Formula & Space group & System & Method & Remark & Result \\
\hline
Ag$_{3}$PSe$_{4}$ & P-43n & neutral missing P atom (VP), supercell size: 32 atoms & r2SCAN+D4 & doubtful: the moment doesn't fit the electron count, so bands are partly filled on this k-mesh & net spin moment of the cell 2.407 μB; largest spin moment on one atom 0.324 μB \\
lithium niobite (LiNbO$_{2}$) & - & Ag replacing Nb (AgNb), 1 out of 8 & AM05 & doubtful: the moment doesn't fit the electron count, so bands are partly filled on this k-mesh & net spin moment of the cell 0.863 μB; largest spin moment on one atom 0.158 μB \\
MgVF$_{6}$ & R-3 & S replacing F (S$_{\mathrm{F}}$), 1 out of 24 & HISS & - & net spin moment of the cell 3 μB; largest spin moment on one atom 0.854 μB \\
YNi$_{11}$Si & C2/m & neutral Si on the Ni site (SiNi) (next to 8 Ni and 2 Si), supercell size: 26 atoms & DFT-PBEsol & doubtful & net spin moment of the cell 0.000 μB \\
Rb$_{2}$NaAlH$_{6}$ & Fm-3m & neutral H self-interstitial (H$_{\mathrm{i}}$), supercell size: 40 atoms & DFT-PBEsol & - & net spin moment of the cell 0.926 μB; largest spin moment on one atom 0.045 μB \\
Sr2SnO4 & P42/ncm & Bi substituting for Sn, 1 in 4 & PBEsol+U & doubtful & net spin moment of the cell 0.295 μB; largest spin moment on one atom 0.051 μB \\
CaCoS$_{2}$O$_{8}$ & C2/m & neutral missing O atom (VO) (site 1 of 3), supercell size: 36 atoms & DFT (r2SCAN) & - & net spin moment of the cell 9 μB; largest spin moment on one atom 2.659 μB \\
CaF2 & Pnma & neutral N interstitial, 48-atom cell & r2SCAN+D3(BJ)-ATM & - & net spin moment of the cell 1 μB; largest spin moment on one atom 0.505 μB \\
NbCoTe2 & P3m1 & neutral Co vacancy, 36-atom cell & DFT (r2SCAN) & - & net spin moment of the cell 0.998 μB; largest spin moment on one atom 0.125 μB \\
CsRbOsO$_{4}$ & I-4 & Ba replacing Rb (BaRb), 1 out of 4 & DFT (LDA) & - & net spin moment of the cell 0.930 μB; largest spin moment on one atom 0.128 μB \\
SrGa$_{4}$O$_{7}$ & C2/c & Hg replacing Ga (HgGa) (site 1 of 2), 1 out of 8 & PBEsol+U & - & net spin moment of the cell 1 μB; largest spin moment on one atom 0.187 μB \\
cubic perovskite strontium ferrate(IV) & - & Na replacing Sr (NaSr), 1 out of 7 & HISS & - & net spin moment of the cell 27 μB; largest spin moment on one atom 3.659 μB \\
Mn$_{2}$CoAl & F-43m & Pd replacing Al (PdAl), 1 out of 8 & BEEF-vdW & doubtful: the moment doesn't fit the electron count, so bands are partly filled on this k-mesh & net spin moment of the cell 60.1 μB; largest spin moment on one atom 3.288 μB \\
ScIn$_{4}$AlN$_{6}$ & C2 & neutral missing N atom (VN) (next to 3 In and 1 Sc), supercell size: 36 atoms & DFT (r2SCAN) & - & net spin moment of the cell 1 μB; largest spin moment on one atom 0.085 μB \\
Ag$_{2}$HgSnSe$_{4}$ & Pmn2$_{1}$ & Mo replacing Ag (MoAg), 1 out of 8 & DFT (r2SCAN) & - & net spin moment of the cell 1 μB; largest spin moment on one atom 0.791 μB \\
ThTa$_{2}$O$_{7}$ & P-1 & neutral missing O atom (VO) (site 4 of 7), supercell size: 40 atoms & DFT (r2SCAN) & doubtful: the moment doesn't fit the electron count, so bands are partly filled on this k-mesh & net spin moment of the cell 0.667 μB; largest spin moment on one atom 0.079 μB \\
CoPtNi$_{2}$Al$_{4}$ & P4mm & Mn replacing Co (MnCo), 1 out of 4 & MS-B86bl & doubtful & net spin moment of the cell 0.587 μB; largest spin moment on one atom 0.638 μB \\
ordered Sn$_{0.3125}$Ge$_{0.6875}$ & P-4m2 & neutral missing Sn atom (VSn) (site 2 of 3), supercell size: 32 atoms & AM05 & - & net spin moment of the cell 0.040 μB; largest spin moment on one atom 0.002 μB \\
In$_{4}$Ga$_{4}$Se$_{7}$Te & Pm & Pb replacing In (PbIn) (site 1 of 4), with 12.5% lead & rVV10 & doubtful & net spin moment of the cell 0.183 μB; largest spin moment on one atom 0.029 μB \\
Sn$_{3}$GeSi$_{8}$ & P3m1 & neutral missing Si atom (VSi) (site 3 of 8), supercell size: 48 atoms & DFT-PBEsol & doubtful & net spin moment of the cell 0.480 μB; largest spin moment on one atom 0.068 μB \\
SrRuAlO$_{6}$ & P312 & neutral Sr self-interstitial (Sr$_{\mathrm{i}}$), supercell size: 27 atoms & mBEEF & - & net spin moment of the cell 5.002 μB; largest spin moment on one atom 1.169 μB \\
monoclinic As2Se3 & P21/c & Bi substituting for Se (site 2 of 3), 1 in 24 & r2SCAN+D3(BJ) & - & net spin moment of the cell 1 μB; largest spin moment on one atom 0.329 μB \\
ferroelectric LiNbO3 & R3c & K substituting for Nb, 12.5% K & DFT (LDA) & - & net spin moment of the cell 4 μB; largest spin moment on one atom 0.690 μB \\
Ir$_{2}$CoPt & R3m & neutral missing Co atom (VCo), supercell size: 36 atoms & DFT-PBEsol & doubtful & net spin moment of the cell 12.53 μB \\
Ag$_{2}$HgSnS$_{4}$ & Pmn2$_{1}$ & vanadium replacing Sn, 1 out of 4 & DFT (r2SCAN) & - & net spin moment of the cell 1 μB; largest spin moment on one atom 0.990 μB \\
gadolinium pyrogermanate (Gd$_{2}$Ge$_{2}$O$_{7}$) & C2/m & N replacing O (NO) (site 3 of 3), 1 out of 21 & DFT (r2SCAN) & - & net spin moment of the cell 43 μB; largest spin moment on one atom 6.924 μB \\
BaCuP$_{2}$O$_{7}$ & P-1 & neutral missing O atom (VO) (site 6 of 7), supercell size: 44 atoms & r2SCAN+D3(BJ) & - & net spin moment of the cell 4 μB; largest spin moment on one atom 0.738 μB \\
Mn$_{2}$FeAl & F-43m & neutral Mn on the Fe site (MnFe), supercell size: 32 atoms & BEEF-vdW & doubtful: a reported test of magnetic order or of stability may not show what is said of it & net spin moment of the cell 55.06 μB; largest spin moment on one atom 2.990 μB \\
CePd2Al3 & P6/mmm, hexagonal & Si_Al defect, 16.7% Si-doped & DFT-PBEsol & doubtful & net spin moment of the cell 0.695 μB \\
rhombohedral bismuth ferrite & - & Sb replacing Fe (SbFe), 1 out of 8 & DFT (r2SCAN) & - & net spin moment of the cell 3 μB; largest spin moment on one atom 3.888 μB \\